GGA-PBEsol gives NiB (Cmcm) (-3% axial strain in the [010] direction) a lowest optical phonon at the zone centre (negative if imaginary) of 218.9 cm⁻¹. HSE06 gives La$_{2}$CoLiC (P4/mmm) a lowest optical phonon at the zone centre (negative if imaginary) of 41.30 cm⁻¹. GGA-PBEsol predicts that Li4AgAu3O4 (C2/m) has a lowest optical phonon at the zone centre (negative if imaginary) of 45.69 cm⁻¹. r2SCAN+D3(BJ)-ATM predicts that Na2ScBiS4 (P2/m) has a lowest optical phonon at the zone centre (negative if imaginary) of 76.76 cm⁻¹, a mean electronic relative permittivity of 6.479 and a long-wavelength refractive index (mean over directions) of 2.546.